Calculated properties

shcherbinaite (vanadia), at 300 K
functional: r²SCAN+rVV10
phonon thermal conductivity along the a axis: 11 W/(m·K)
κL along b: 6.2 W/(m·K)
lattice thermal conductivity along the c axis: 3.7 W/(m·K)
experimental value: thermal conductivity = 4.4 W/(m K) (298 K)

CaSbAsO6 (P-31c), at 600 K
functional: DFT-r2SCAN
phonon thermal conductivity (κph): 5.6 W/(m·K)
phonon thermal conductivity of the isotopically pure crystal: 5.6 W/(m·K)
lattice thermal conductivity at a grain size of 100 nm: 4.3 W/(m·K)
lattice thermal diffusivity αL: 1.9 mm²/s
isochoric heat capacity Cv: 3.03 MJ/(m³ K)
heat-capacity-weighted mean anharmonic linewidth relative to frequency (%): 2.1

SmCuS2 (P21/c), at 300 K
functional: DFT-r2SCAN
phonon thermal conductivity (κph): 1.8 W/(m·K)
phonon thermal conductivity of the isotopically pure crystal: 1.8 W/(m·K)
lattice thermal conductivity at a grain size of 100 nm: 1.3 W/(m·K)
lattice thermal diffusivity αL: 0.88 mm²/s
isochoric heat capacity Cv: 1.99 MJ/(m³ K)
heat-capacity-weighted mean anharmonic linewidth relative to frequency (%): 4.6

MgFeF4 (Cmmm), at 300 K
functional: r²SCAN+U
phonon thermal conductivity along the a axis: 7.6 W/(m·K)
κL along b: 8.7 W/(m·K)
lattice thermal conductivity along the c axis: 11 W/(m·K)

CaMnO3 (R-3), at 600 K
functional: r²SCAN+U
phonon thermal conductivity along the a axis: 5.2 W/(m·K)
κL along b: 5.2 W/(m·K)
lattice thermal conductivity along the c axis: 3.9 W/(m·K)

LiMn(CO3)2 (P-1), at 300 K
functional: r²SCAN+U
phonon thermal conductivity (κph): 4.9 W/(m·K)
phonon thermal conductivity of the isotopically pure crystal: 4.9 W/(m·K)
lattice thermal conductivity at a grain size of 100 nm: 4.1 W/(m·K)
lattice thermal diffusivity αL: 1.8 mm²/s
isochoric heat capacity Cv: 2.72 MJ/(m³ K)

Ca5SnTe6 (C2/m), at 300 K
functional: r²SCAN+rVV10
phonon thermal conductivity along the a axis: 4.5 W/(m·K)
κL along b: 4.1 W/(m·K)
lattice thermal conductivity along the c axis: 4.5 W/(m·K)

Ca4GeSi (R-3m), at 300 K
functional: DFT-r2SCAN
phonon thermal conductivity along the a axis: 5.1 W/(m·K)
κL along b: 5.1 W/(m·K)
lattice thermal conductivity along the c axis: 5.3 W/(m·K)

LiSi2B (P42/nmc), at 600 K
functional: DFT-r2SCAN
phonon thermal conductivity along the a axis: 6.5 W/(m·K)
κL along b: 6.5 W/(m·K)
lattice thermal conductivity along the c axis: 6.5 W/(m·K)

ZnInMoO4 (Imma), at 300 K
functional: r²SCAN+U
phonon thermal conductivity along the a axis: 23 W/(m·K)
κL along b: 20 W/(m·K)
lattice thermal conductivity along the c axis: 22 W/(m·K)

Ag2HfF6 (P-62m), at 300 K
functional: DFT-r2SCAN
phonon thermal conductivity (κph): 1.8 W/(m·K)
phonon thermal conductivity of the isotopically pure crystal: 1.8 W/(m·K)
lattice thermal conductivity at a grain size of 100 nm: 1.7 W/(m·K)
lattice thermal diffusivity αL: 0.62 mm²/s
isochoric heat capacity Cv: 2.92 MJ/(m³ K)
heat-capacity-weighted mean anharmonic linewidth relative to frequency (%): 6.9

TiP2S8 (P-4n2), at 600 K
functional: r²SCAN+rVV10
phonon thermal conductivity along the a axis: 0.98 W/(m·K)
κL along b: 0.98 W/(m·K)
lattice thermal conductivity along the c axis: 0.51 W/(m·K)